{"compound": "CsMo2O13P3", "space_group": "P2/c, No. 13", "method": "HSE", "theoretical Eg [eV]": 3.11}